Calculations on Bi4CoS7 (C2/m) with r2SCAN yield a closest Co–S contact distance of 2.36 Å and a closest Bi–S contact distance of 2.61 Å.
With r2SCAN, we obtain for Sc5Mg2Pd2In (P4/mbm) a closest Sc–Pd contact distance of 2.66 Å, a closest Sc–In contact distance of 3.01 Å and a closest Mg–Pd contact distance of 3.20 Å.
Calculations on PdNi$_{3}$Sc$_{4}$ (R-3m) with r2SCAN yield a closest Sc–Ni contact distance of 2.69 Å and a closest Sc–Pd contact distance of 2.78 Å.
Calculations on Ba2GaSi (P21/m) with r2SCAN yield a closest Ga–Si contact distance of 2.60 Å and a closest Ba–Si contact distance of 3.44 Å.
Calculations on NiMnAs (Pnma) with r2SCAN yield a closest Ni–As contact distance of 2.36 Å and a closest Mn–As contact distance of 2.60 Å.
Calculations on Tl$_{3}$ICl$_{2}$ (Immm) with r2SCAN+rVV10 yield a closest Tl–Cl contact distance of 3.14 Å and a closest Tl–I contact distance of 3.32 Å.
With r2SCAN, we obtain for Rb2ZnCl2F2 (I4/mmm) a closest Zn–F contact distance of 2.23 Å, a closest Zn–Cl contact distance of 2.33 Å and a closest Rb–F contact distance of 2.92 Å.
With r2SCAN+rVV10, we obtain for SnSr$_{2}$Se$_{4}$ (Ama2) a closest Sn–Se contact distance of 2.52 Å and a closest Sr–Se contact distance of 3.00 Å.
Calculations on LaPrCu2O2S2 (P4mm) with r2SCAN yield a closest La–O contact distance of 2.35 Å, a closest Pr–O contact distance of 2.35 Å and a closest Cu–S contact distance of 2.40 Å.
With r2SCAN, we obtain for Zn$_{3}$AuBa$_{2}$Ge$_{4}$ (P-4m2) a closest Zn–Ge contact distance of 2.60 Å, a closest Au–Ge contact distance of 2.65 Å and a closest Ba–Ge contact distance of 3.45 Å.
Calculations on CdIBr2 (P-1) with r2SCAN+rVV10 yield a shortest I–I bond length of 2.68 Å and a closest Cd–Br contact distance of 2.74 Å.
Calculations on RhLa$_{2}$Si$_{2}$ (C2/m) with r2SCAN yield a closest Rh–Si contact distance of 2.36 Å and a closest La–Si contact distance of 2.98 Å.
Calculations on CdMgBaBr$_{6}$ (P-31c) with r2SCAN+rVV10 yield a closest Mg–Br contact distance of 2.68 Å, a closest Cd–Br contact distance of 2.77 Å and a closest Ba–Br contact distance of 3.21 Å.
With r2SCAN+rVV10, we obtain for IrAg$_{2}$Cl$_{8}$ (C2/m) a shortest Cl–Cl bond length of 2.16 Å, a closest Ir–Cl contact distance of 2.32 Å and a closest Ag–Cl contact distance of 2.47 Å.
Calculations on NiTa$_{2}$Ge (P-1) with r2SCAN yield a closest Ni–Ge contact distance of 2.35 Å and a closest Ta–Ni contact distance of 2.58 Å.
Calculations on Y2NbPt3Ge4 (P-4m2) with r2SCAN yield a closest Pt–Ge contact distance of 2.45 Å, a closest Nb–Ge contact distance of 2.60 Å and a closest Y–Pt contact distance of 3.20 Å.
With r2SCAN, we obtain for SnCoTm (Pnma) a closest Co–Sn contact distance of 2.62 Å and a closest Tm–Co contact distance of 2.91 Å.
With r2SCAN, we obtain for La2CuSn3 (Cm) a closest Cu–Sn contact distance of 2.63 Å and a closest La–Sn contact distance of 3.25 Å.
With r2SCAN, we obtain for Nb5SiAs2 (I4/mcm) a shortest Nb–Nb bond length of 2.56 Å, a shortest Si–Si bond length of 2.56 Å, a closest Nb–Si contact distance of 2.65 Å and a closest Nb–As contact distance of 2.66 Å.
With r2SCAN, we obtain for cubic Laves phase Ir$_{2}$Ho a shortest Ir–Ir bond length of 2.65 Å and a closest Ho–Ir contact distance of 3.11 Å.
Calculations on AlCa$_{3}$ (Cmcm) with r2SCAN yield a closest Ca–Al contact distance of 3.18 Å.
Calculations on Ni2PtNpO8 (Cmmm) with r2SCAN+U yield a closest Pt–O contact distance of 1.92 Å, a closest Np–O contact distance of 1.97 Å and a closest Ni–O contact distance of 1.98 Å.
Calculations on PaAg$_{2}$Cs$_{2}$Te$_{4}$ (C222) with r2SCAN+rVV10 yield a closest Ag–Te contact distance of 2.87 Å, a closest Pa–Te contact distance of 2.92 Å and a closest Cs–Te contact distance of 3.93 Å.
With r2SCAN, we obtain for RhCu$_{3}$Tl$_{2}$F$_{12}$ (C2/m) a closest Cu–F contact distance of 1.89 Å, a closest Rh–F contact distance of 1.93 Å and a closest Tl–F contact distance of 2.87 Å.